First-principles data

crystal	symmetry	theory	result	measured
YAl2CmO6	Imm2	DFT-r2SCAN	hull distance 19 meV atom⁻¹; E_coh 6.75 eV/atom; D_calc 7.79 g cm⁻³; total magnetic moment 7 μB per formula unit; ΔHf (incl. SOC) -3.529 eV/atom	-
Y12Ge5S28	P1	DFT-r2SCAN	hull distance 14 meV atom⁻¹; E_coh 5.09 eV/atom; D_calc 3.99 g cm⁻³	Y6Ge2.5S14 (alloy, hexagonal, Dy6Ge2.5S14 type, P63): density 4.04 g/cm³ (X-ray density)
K3CeBi2Te6	C2/m	r2SCAN+rVV10	hull distance 6 meV atom⁻¹; E_coh 3.31 eV/atom; D_calc 5.41 g cm⁻³; ΔHf (incl. SOC) -0.989 eV/atom	-
NaLiPuBr6	P-31c	r2SCAN+rVV10	hull distance 4 meV atom⁻¹; E_coh 3.37 eV/atom; D_calc 4.68 g cm⁻³; ΔHf (incl. SOC) -1.680 eV/atom	-